Simulation summary

CuNiO<sub>2</sub> (copper nickel oxide) (space group C2/m) / HSE06 / highest vibration at Γ, without the longitudinal shift, in HSE06 597 cm⁻¹ / strength of the strongest infrared line in HSE06 791 km/mol per formula unit / strength per volume of all the infrared lines in HSE06 54.28 km/mol per Å³ / share of the strongest infrared line in the strength of all, in HSE06 38 % / frequency of the strongest infrared line in HSE06 467 cm⁻¹